First-principles data

Crystal; Space group; Theory; Result
NbW2 intermetallic; Cmme, No. 67; GGA-PBEsol; "unit-cell volume 194.6 Å³; number of atoms in the cell 12; volume per atom 16.22 Å³"
strontium zirconium zinc antimonide (SrZrZn4Sb4); P2/m, No. 10; GGA-PBEsol; unit cell volume (Z = 1) 241.8 Å³
lanthanum palladium boride (LaPd3B); Pm-3m, No. 221; HISS; unit cell volume (5 atoms) 84.39 Å³
hafnium zirconium titanium oxide (HfZrTiO6); P3m1, No. 156; PW91; "cell volume 94.51 Å³; number of atoms in the cell 9"
gallium aluminum nitride (GaAlN2); Pmn21, No. 31; GGA-PBEsol; "conventional cell volume 87.28 Å³; number of formula units Z 2"
omega-zirconium; -; EAM (force field); conventional cell volume (3 atoms) 70.34 Å³
BaCO3; R32; r²SCAN; "unit-cell volume (hexagonal axes) 255.0 Å³; number of atoms in the cell 15"
thallium hafnium sulfide (Tl2HfS3); C2/m, No. 12; r²SCAN; "volume of the conventional unit cell 616.6 Å³; number of formula units Z 4; volume per atom 25.69 Å³"